Calculated properties

Task: estimate the r2SCAN+rVV10 result for Na4Ca2TiAs4 (Cc).
Answer: volume of the conventional unit cell 1106 Å³ and number of formula units Z 4

Task: estimate the DFT (PBE) result for Cu2SeP (R-3m).
Answer: volume of the conventional unit cell (hexagonal axes) 189.2 Å³, number of formula units Z 3 and volume per atom 15.77 Å³